DFT results

tetragonal Mg2CuGaS4 (space group I-42m) by DFT-LDA → cell volume V 314.9 Å³, number of atoms in the cell 16
Cs2NiI6 (space group I4/mmm) by r2SCAN+rVV10 → unit cell volume (Z = 2) 711.4 Å³
tetragonal BaCaSc8Ga10 (space group I4/mmm) by PET-OMAD-S (machine-learned potential) → unit cell volume (40 atoms) 790.9 Å³
cubic Mg2Al6N (space group Fm-3m) by rMS-RPBEl → unit cell volume 590.5 Å³, number of formula units Z 4
MnFe (space group P4/mmm) by MEAM (force field) → unit cell volume 24.16 Å³, number of atoms in the cell 2
monoclinic MgIn2Se2Te2 (space group C2) by GGA-PBEsol → unit-cell volume 438.2 Å³, number of formula units Z 2
orthorhombic Cu6BiSbTe8 (space group Amm2) by r²SCAN → cell volume V (Z = 2) 902.9 Å³
cubic ScGe (scandium monogermanide) (space group Pm-3m) by GGA-PBE → cell volume V (2 atoms) 39.00 Å³